compound, symmetry, method, result
La4Sb3, No. 220, r²SCAN+rVV10, unscreened free-carrier plasma energy ħω_p 2.03 eV; lowest plasmon energy ħω_pl 13.82 eV; solar absorptance at zero transmittance 58 %; light transmittance τ_v of a 10 nm layer 48 %; average interband dielectric loss factor ε″ over the 800–2500 nm band 18
Ca4ScIn5, No. 123, r2SCAN meta-GGA, unscreened free-carrier plasma energy ħω_p 4.85 eV; lowest principal unscreened plasma frequency 4.03 eV; lowest plasmon energy ħω_pl 11.52 eV; −ε_1/ε_2 at 633 nm 0.36; solar absorptance at zero transmittance 37 %; light transmittance τ_v of a 10 nm layer 29 %
Ti2CrIr2PdAl2, No. 115, r2SCAN meta-GGA, unscreened free-carrier plasma energy ħω_p 3.19 eV; lowest principal unscreened plasma frequency 3.10 eV; lowest plasmon energy ħω_pl 19.31 eV; solar absorptance at zero transmittance 49 %; light transmittance τ_v of a 10 nm layer 22 %; energy width ΔE of the hyperbolic window 0.00 eV
SrCo2Ga9, P6/mmm, r2SCAN meta-GGA, unscreened free-carrier plasma energy ħω_p 3.40 eV; lowest principal unscreened plasma frequency 3.13 eV; lowest plasmon energy ħω_pl 14.18 eV; solar absorptance at zero transmittance 42 %; light transmittance τ_v of a 10 nm layer 13 %; energy width ΔE of the hyperbolic window 0.00 eV
LuRhSn, No. 189, r2SCAN meta-GGA, unscreened free-carrier plasma energy ħω_p 3.58 eV; lowest principal unscreened plasma frequency 3.19 eV; lowest plasmon energy ħω_pl 15.76 eV; solar absorptance at zero transmittance 50 %; light transmittance τ_v of a 10 nm layer 26 %; energy width ΔE of the hyperbolic window 0.00 eV
Sr2AlO4, No. 139, r2SCAN meta-GGA, unscreened free-carrier plasma energy ħω_p 1.34 eV; lowest principal unscreened plasma frequency 1.13 eV; lowest plasmon energy ħω_pl 1.18 eV; width of the transparent region above the plasmon frequency 0.00 eV; −ε_1/ε_2 at 633 nm 0.08; solar absorptance at zero transmittance 78 %
LaMg15, No. 187, r2SCAN meta-GGA, unscreened free-carrier plasma energy ħω_p 3.71 eV; lowest principal unscreened plasma frequency 2.50 eV; lowest plasmon energy ħω_pl 10.83 eV; −ε_1/ε_2 at 633 nm 1.7; solar absorptance at zero transmittance 17 %; light transmittance τ_v of a 10 nm layer 22 %
LaNiAgSi2, No. 129, r2SCAN meta-GGA, unscreened free-carrier plasma energy ħω_p 4.52 eV; lowest principal unscreened plasma frequency 2.91 eV; lowest plasmon energy ħω_pl 14.90 eV; −ε_1/ε_2 at 633 nm 0.00; solar absorptance at zero transmittance 46 %; light transmittance τ_v of a 10 nm layer 32 %
AuIn, No. 194, r2SCAN meta-GGA, unscreened free-carrier plasma energy ħω_p 7.92 eV; lowest principal unscreened plasma frequency 7.57 eV; lowest plasmon energy ħω_pl 9.17 eV; −ε_1/ε_2 at 633 nm 1.1; solar absorptance at zero transmittance 21 %; light transmittance τ_v of a 10 nm layer 21 %
BaRh3B2, P6/mmm, r2SCAN meta-GGA, unscreened free-carrier plasma energy ħω_p 3.69 eV; lowest principal unscreened plasma frequency 3.25 eV; lowest plasmon energy ħω_pl 11.96 eV; −ε_1/ε_2 at 633 nm 0.03; solar absorptance at zero transmittance 49 %; light transmittance τ_v of a 10 nm layer 30 %
Nb4MoIr5, P4/mmm, r2SCAN meta-GGA, unscreened free-carrier plasma energy ħω_p 7.43 eV; lowest principal unscreened plasma frequency 6.68 eV; lowest plasmon energy ħω_pl 13.40 eV; solar absorptance at zero transmittance 36 %; light transmittance τ_v of a 10 nm layer 13 %; energy width ΔE of the hyperbolic window 0.00 eV
Ca3Ru2Ge4, C2/m, r2SCAN meta-GGA, unscreened free-carrier plasma energy ħω_p 2.79 eV; lowest principal unscreened plasma frequency 1.81 eV; lowest plasmon energy ħω_pl 15.31 eV; solar absorptance at zero transmittance 50 %; light transmittance τ_v of a 10 nm layer 33 %; energy width ΔE of the hyperbolic window 0.00 eV
CaPd6Sn4, No. 187, r2SCAN meta-GGA, unscreened free-carrier plasma energy ħω_p 3.69 eV; lowest principal unscreened plasma frequency 3.40 eV; lowest plasmon energy ħω_pl 13.29 eV; −ε_1/ε_2 at 633 nm 0.05; solar absorptance at zero transmittance 38 %; light transmittance τ_v of a 10 nm layer 27 %
Sr3Mn2O5Cl2, I4/mmm, r²SCAN+U, unscreened free-carrier plasma energy ħω_p 1.97 eV; lowest principal unscreened plasma frequency 0.09 eV; lowest plasmon energy ħω_pl 1.47 eV; width of the transparent region above the plasmon frequency 0.27 eV; solar absorptance at zero transmittance 76 %; light transmittance τ_v of a 10 nm layer 81 %
Sc2AuAl2, No. 127, r2SCAN meta-GGA, unscreened free-carrier plasma energy ħω_p 2.94 eV; lowest principal unscreened plasma frequency 2.70 eV; lowest plasmon energy ħω_pl 13.37 eV; solar absorptance at zero transmittance 47 %; light transmittance τ_v of a 10 nm layer 23 %; energy width ΔE of the hyperbolic window 0.00 eV
SrSbAs, No. 35, r²SCAN+rVV10, unscreened free-carrier plasma energy ħω_p 3.41 eV; lowest principal unscreened plasma frequency 1.19 eV; lowest plasmon energy ħω_pl 13.25 eV; −ε_1/ε_2 at 633 nm 0.49; solar absorptance at zero transmittance 49 %
Ag2MgAlSe4, I-4, r²SCAN+rVV10, unscreened free-carrier plasma energy ħω_p 1.65 eV; lowest principal unscreened plasma frequency 1.58 eV; lowest plasmon energy ħω_pl 15.07 eV; solar absorptance at zero transmittance 80 %; light transmittance τ_v of a 10 nm layer 88 %; energy width ΔE of the hyperbolic window 0.00 eV
Mg4Rh5Zn, No. 123, r2SCAN meta-GGA, unscreened free-carrier plasma energy ħω_p 6.71 eV; lowest principal unscreened plasma frequency 6.08 eV; lowest plasmon energy ħω_pl 15.28 eV; −ε_1/ε_2 at 633 nm 0.45; solar absorptance at zero transmittance 32 %; light transmittance τ_v of a 10 nm layer 37 %
TaVB, No. 62, r2SCAN meta-GGA, unscreened free-carrier plasma energy ħω_p 3.49 eV; lowest principal unscreened plasma frequency 2.86 eV; lowest plasmon energy ħω_pl 22.48 eV; solar absorptance at zero transmittance 43 %; light transmittance τ_v of a 10 nm layer 21 %; energy width ΔE of the hyperbolic window 0.00 eV
HgIn8, I4/mmm, r2SCAN meta-GGA, unscreened free-carrier plasma energy ħω_p 9.60 eV; lowest principal unscreened plasma frequency 9.49 eV; lowest plasmon energy ħω_pl 10.81 eV; −ε_1/ε_2 at 633 nm 2.3; solar absorptance at zero transmittance 11 %; light transmittance τ_v of a 10 nm layer 15 %
Y2Co2Zn, No. 71, r2SCAN meta-GGA, unscreened free-carrier plasma energy ħω_p 3.75 eV; lowest principal unscreened plasma frequency 3.13 eV; lowest plasmon energy ħω_pl 13.09 eV; −ε_1/ε_2 at 633 nm 0.00; solar absorptance at zero transmittance 44 %; light transmittance τ_v of a 10 nm layer 25 %
PaTcSiH2, No. 63, r2SCAN meta-GGA, unscreened free-carrier plasma energy ħω_p 2.25 eV; lowest principal unscreened plasma frequency 1.86 eV; lowest plasmon energy ħω_pl 18.53 eV; −ε_1/ε_2 at 633 nm 0.01; solar absorptance at zero transmittance 42 %; light transmittance τ_v of a 10 nm layer 26 %
Ir2CuInB, No. 123, r2SCAN meta-GGA, unscreened free-carrier plasma energy ħω_p 4.62 eV; lowest principal unscreened plasma frequency 3.79 eV; lowest plasmon energy ħω_pl 10.02 eV; solar absorptance at zero transmittance 53 %; light transmittance τ_v of a 10 nm layer 31 %; energy width ΔE of the hyperbolic window 0.16 eV
Ca2CuN2, No. 139, r2SCAN meta-GGA, unscreened free-carrier plasma energy ħω_p 1.91 eV; lowest plasmon energy ħω_pl 0.85 eV; width of the transparent region above the plasmon frequency 0.00 eV; solar absorptance at zero transmittance 72 %; light transmittance τ_v of a 10 nm layer 81 %; energy width ΔE of the hyperbolic window 0.29 eV